Computed values

[r²SCAN] niobium indium carbide MAX phase: cell volume = 126.6 Å³, number of atoms in the cell = 8
[r²SCAN] LiErSn (#186): cell volume = 539.5 Å³, number of atoms in the cell = 24, volume per atom = 22.48 Å³
[r2SCAN+rVV10] Sn2S3 (ditin trisulfide) (#12): volume of the unit cell (Z = 4) = 480.4 Å³
[r²SCAN] IrPd5As (#123): unit cell volume = 109.1 Å³, number of atoms in the cell = 7
[DFT-LDA] Ba4GeP (#123): unit-cell volume = 223.6 Å³, number of atoms in the cell = 6
[r²SCAN] Li5AlSe (P4/mmm): unit cell volume = 123.5 Å³, number of formula units Z = 1, volume per atom = 17.64 Å³
[r²SCAN] BaSrMg2 (P4/mmm): unit cell volume = 157.6 Å³, number of atoms in the cell = 4
[DFT-LDA] CaYTeSe (R3m): unit-cell volume (hexagonal axes) = 307.3 Å³, number of atoms in the cell = 12
[SevenNet-0 (machine-learned potential)] α-sodium metaaluminate: unit cell volume (hexagonal axes, 12 atoms) = 116.9 Å³
[HSE] Cs2AlGaC4O12 (#2): volume of the unit cell = 270.1 Å³, number of formula units Z = 1, volume per atom = 13.51 Å³
[GGA-PBEsol] MgP2 (#33) (remark: doubtful: two programs disagree under PBEsol): volume of the unit cell (Z = 4) = 274.8 Å³
[PET-OMAD-S (machine-learned potential)] VTa2B2 (P4/mbm): conventional cell volume (10 atoms) = 114.3 Å³
[r²SCAN] CaCo3B2 (P6/mmm): volume of the conventional unit cell = 63.33 Å³, number of atoms in the cell = 6
[GGA-PBEsol] Ag2CdSiSSe3 (#8): conventional cell volume = 384.3 Å³, number of formula units Z = 2, volume per atom = 24.02 Å³
[r2SCAN+D4] Se6Br3Cl (P1): unit cell volume = 294.1 Å³, number of formula units Z = 1
[PET-MAD-S 1.6 (machine-learned potential)] ScHfSn (P4/nmm): volume of the unit cell (Z = 2) = 140.7 Å³, volume per atom = 23.45 Å³
[GGA-PBEsol] Al4SbAs3 (P-43m): unit cell volume = 197.4 Å³, number of atoms in the cell = 8
[MACE-MPA-0 (machine-learned potential)] In5N2PAs2 (#44): unit cell volume (Z = 2) = 454.5 Å³
[GGA-PBEsol] MnNi4 (#12): cell volume V = 103.2 Å³, number of atoms in the cell = 10
[PET-OMAD-S (machine-learned potential)] Mg3HgSSe3 (#6): unit cell volume = 206.7 Å³, number of formula units Z = 1
[r²SCAN] KLuMg6S8 (P-3m1): volume of the unit cell (16 atoms) = 371.7 Å³
[DFT-LDA] Ti2Ta3Mo4 (I4/mmm): unit cell volume (18 atoms) = 281.9 Å³
[r2SCAN+rVV10] BiCuP2Se6 (R-3): conventional cell volume (hexagonal axes) = 1512 Å³, number of formula units Z = 6, volume per atom = 25.20 Å³
[SCAN] cubic germanium monoselenide: conventional cell volume = 175.9 Å³, number of formula units Z = 4
[rev-vdW-DF2] Cu2HfI6 (#147): cell volume = 305.2 Å³, number of formula units Z = 1, volume per atom = 33.91 Å³
[GGA-PBEsol] Nb2NiSb (#11): volume of the unit cell = 135.3 Å³, number of formula units Z = 2, volume per atom = 16.92 Å³
[MACE-MPA-0 (machine-learned potential)] Li3Au (Fm-3m): conventional cell volume (Z = 4) = 250.2 Å³
[r²SCAN] RbAlF4 (rubidium tetrafluoroaluminate) (#63): unit-cell volume = 355.7 Å³, number of atoms in the cell = 24
[PBEsol0] ordered Mg0.5Zn0.5Se0.5Te0.5 (#160): unit cell volume (hexagonal axes, 12 atoms) = 323.7 Å³
[r²SCAN] La8Ir24Al15Si (#35): unit cell volume = 1676 Å³, number of formula units Z = 2
[PET-OMAD-S (machine-learned potential)] Nb6TaMo (Cmcm): unit-cell volume (32 atoms) = 551.4 Å³
[r²SCAN] AgZnCr4S8 (#216): volume of the conventional unit cell (56 atoms) = 1023 Å³